DFT results

ordered Zr4.5Ti0.5In [No. 123] | r²SCAN | volume of the conventional unit cell (12 atoms) 266.9 Å³ | volume per atom 22.24 Å³
Hf2ZrAlN [No. 36] | PET-OMAD-S (machine-learned potential) | volume of the conventional unit cell 332.1 Å³ | number of atoms in the cell 20 | volume per atom 16.61 Å³